Computed values

Crystal, Symmetry, Method, Remark, Result
B2CTe, "I-42d, No. 122", SevenNet-l3i5 (machine-learned potential), doubtful: it relaxed to a cell whose proportions differ from the given one's by over 8%, unit-cell volume 190.2 Å³; number of formula units Z 4
AgCuGa2Te2Se2, C2, r2SCAN+rVV10, -, unit cell volume 410.4 Å³; number of atoms in the cell 16; volume per atom 25.65 Å³
HfNb3O8, "Pmmm, No. 47", DFT (PBEsol), -, cell volume V 142.4 Å³; number of formula units Z 1
AlCo3Mn5Nb3, "P3m1, No. 156", DFT (PBEsol), -, unit-cell volume (12 atoms) 147.1 Å³; volume per atom 12.26 Å³
Sc2NiLi6O7, "P-1, No. 2", r2SCAN+rVV10, -, volume of the conventional unit cell 161.9 Å³; number of atoms in the cell 16; volume per atom 10.12 Å³
Co2ZrSi2, I4/mmm, DFT (PBEsol), -, cell volume V 132.2 Å³; number of atoms in the cell 10; volume per atom 13.22 Å³
Cd3S2Se, "Imm2, No. 44", Stillinger-Weber (force field), -, conventional cell volume 309.0 Å³; number of atoms in the cell 12
hexagonal close-packed Y, -, DFT (PBEsol), -, unit cell volume 62.75 Å³; number of atoms in the cell 2
SnInAg, "F-43m, No. 216", r2SCAN meta-GGA, -, volume of the unit cell (Z = 4) 296.0 Å³
Ca5Pd2, C2/c, PET-OMAD-S (machine-learned potential), -, volume of the conventional unit cell (Z = 4) 807.1 Å³; volume per atom 28.82 Å³
ZrCr6Ge6, P6/mmm, PET-OMat-S (machine-learned potential), -, unit cell volume (13 atoms) 182.8 Å³
In2MgSe2S2, "R-3m, No. 166", r2SCAN+rVV10, -, volume of the conventional unit cell (hexagonal axes) 535.7 Å³; number of formula units Z 3; volume per atom 25.51 Å³